[r2SCAN+U] A-site-ordered perovskite Cu₃Fe₄O₁₂Pr: heat capacity C_v at 50 K = 36 J/(mol K), heat capacity C_v at 100 K = 134 J/(mol K), heat capacity C_v at 200 K = 296 J/(mol K), heat capacity C_v at 298 K = 382 J/(mol K), heat capacity C_v at 600 K = 464 J/(mol K), heat capacity C_v at 1000 K = 486 J/(mol K)
[r2SCAN+rVV10] AsCsMn in P4/nmm, #129: heat capacity C_v at 50 K = 33.6 J/(mol K), heat capacity C_v at 100 K = 56.7 J/(mol K), heat capacity C_v at 200 K = 69.3 J/(mol K), heat capacity C_v at 298 K = 72.3 J/(mol K), heat capacity C_v at 600 K = 74.1 J/(mol K), heat capacity C_v at 1000 K = 74.7 J/(mol K)
[r2SCAN meta-GGA] CuLi₃O₃ in P4₂/mnm, #136: heat capacity C_v at 50 K = 11.2 J/(mol K), heat capacity C_v at 100 K = 37.1 J/(mol K), heat capacity C_v at 200 K = 91.0 J/(mol K), heat capacity C_v at 298 K = 124.6 J/(mol K), heat capacity C_v at 600 K = 158.9 J/(mol K), heat capacity C_v at 1000 K = 168.7 J/(mol K)
[r2SCAN meta-GGA] F₂La₂OSe in R3̄m, #166: heat capacity C_v at 50 K = 35.4 J/(mol K), heat capacity C_v at 100 K = 80.4 J/(mol K), heat capacity C_v at 200 K = 121.2 J/(mol K), heat capacity C_v at 298 K = 135.0 J/(mol K), heat capacity C_v at 600 K = 145.8 J/(mol K), heat capacity C_v at 1000 K = 148.2 J/(mol K)
[r2SCAN+U] Ag₂F₄Ni in Pbam, #55: heat capacity C_v at 50 K = 47.6 J/(mol K), heat capacity C_v at 100 K = 92.4 J/(mol K), heat capacity C_v at 200 K = 140.0 J/(mol K), heat capacity C_v at 298 K = 156.8 J/(mol K), heat capacity C_v at 600 K = 169.4 J/(mol K), heat capacity C_v at 1000 K = 172.9 J/(mol K)
[r2SCAN+rVV10] YIn3Se4 in R-3m: heat capacity C_v at 50 K = 104.8 J/(mol K), heat capacity C_v at 100 K = 163.2 J/(mol K), heat capacity C_v at 200 K = 188.8 J/(mol K), heat capacity C_v at 298 K = 194.4 J/(mol K), heat capacity C_v at 600 K = 198.4 J/(mol K), heat capacity C_v at 1000 K = 199.2 J/(mol K)
[r2SCAN+U+rVV10] gamma-FeO(OH) in Cmc21: heat capacity C_v at 50 K = 5.2 J/(mol K), heat capacity C_v at 100 K = 20.0 J/(mol K), heat capacity C_v at 200 K = 46.0 J/(mol K), heat capacity C_v at 298 K = 61.2 J/(mol K), heat capacity C_v at 600 K = 80.4 J/(mol K), heat capacity C_v at 1000 K = 88.8 J/(mol K); vs experimental value: FeO(OH) (goethite, Pnma): heat capacity = 74.32 J/(mol K)
[r2SCAN+rVV10] ordered Cs₀.₅Li₀.₅Cl in P4/nmm, #129: heat capacity C_v at 50 K = 20.4 J/(mol K), heat capacity C_v at 100 K = 34.6 J/(mol K), heat capacity C_v at 200 K = 44.2 J/(mol K), heat capacity C_v at 298 K = 47.2 J/(mol K), heat capacity C_v at 600 K = 49.2 J/(mol K), heat capacity C_v at 1000 K = 49.6 J/(mol K)
[r2SCAN meta-GGA] Ba₂Cu₂HfS₅ in C2/m, #12: heat capacity C_v at 50 K = 83 J/(mol K), heat capacity C_v at 100 K = 156 J/(mol K), heat capacity C_v at 200 K = 215 J/(mol K), heat capacity C_v at 298 K = 233 J/(mol K), heat capacity C_v at 600 K = 245 J/(mol K), heat capacity C_v at 1000 K = 248 J/(mol K)
[r2SCAN+rVV10] AgCuPSe₄ in I4̄, #82: heat capacity C_v at 50 K = 70.0 J/(mol K), heat capacity C_v at 100 K = 116.2 J/(mol K), heat capacity C_v at 200 K = 151.9 J/(mol K), heat capacity C_v at 298 K = 163.1 J/(mol K), heat capacity C_v at 600 K = 171.5 J/(mol K), heat capacity C_v at 1000 K = 173.6 J/(mol K)
[r2SCAN+U] O₄TiV in Pmn2₁, #31: heat capacity C_v at 50 K = 9.0 J/(mol K), heat capacity C_v at 100 K = 36.0 J/(mol K), heat capacity C_v at 200 K = 82.8 J/(mol K), heat capacity C_v at 298 K = 109.2 J/(mol K), heat capacity C_v at 600 K = 136.8 J/(mol K), heat capacity C_v at 1000 K = 144.6 J/(mol K)
[r2SCAN+U] SrV4O9 in P4/n: heat capacity C_v at 50 K = 36 J/(mol K), heat capacity C_v at 100 K = 104 J/(mol K), heat capacity C_v at 200 K = 202 J/(mol K), heat capacity C_v at 298 K = 255 J/(mol K), heat capacity C_v at 600 K = 316 J/(mol K), heat capacity C_v at 1000 K = 336 J/(mol K)
[r2SCAN meta-GGA] CaO₆SnW in P3̄1c, #163: heat capacity C_v at 50 K = 28.8 J/(mol K), heat capacity C_v at 100 K = 71.1 J/(mol K), heat capacity C_v at 200 K = 133.2 J/(mol K), heat capacity C_v at 298 K = 169.2 J/(mol K), heat capacity C_v at 600 K = 207.0 J/(mol K), heat capacity C_v at 1000 K = 217.8 J/(mol K)
[r2SCAN meta-GGA] C14 Mn₂Ti: heat capacity C_v at 50 K = 9.9 J/(mol K), heat capacity C_v at 100 K = 37.2 J/(mol K), heat capacity C_v at 200 K = 61.5 J/(mol K), heat capacity C_v at 298 K = 68.4 J/(mol K), heat capacity C_v at 600 K = 73.2 J/(mol K), heat capacity C_v at 1000 K = 74.1 J/(mol K)
[r2SCAN+U] FeMg₂NbO₆ in R3, #146: heat capacity C_v at 50 K = 13 J/(mol K), heat capacity C_v at 100 K = 59 J/(mol K), heat capacity C_v at 200 K = 143 J/(mol K), heat capacity C_v at 298 K = 187 J/(mol K), heat capacity C_v at 600 K = 230 J/(mol K), heat capacity C_v at 1000 K = 242 J/(mol K)
[r2SCAN+rVV10] ordered Hg₀.₅Zn₀.₅Te in Pmn2₁, #31: heat capacity C_v at 50 K = 25.8 J/(mol K), heat capacity C_v at 100 K = 40.0 J/(mol K), heat capacity C_v at 200 K = 47.0 J/(mol K), heat capacity C_v at 298 K = 48.6 J/(mol K), heat capacity C_v at 600 K = 49.6 J/(mol K), heat capacity C_v at 1000 K = 49.8 J/(mol K)